ScGe (No. 141) was studied in r2SCAN meta-GGA, where its cell volume per atom equals 19.1 Å^3/atom. CsNdNb2O7 (Pmc21) was studied in r2SCAN meta-GGA, where its formation energy equals -3.08 eV per atom.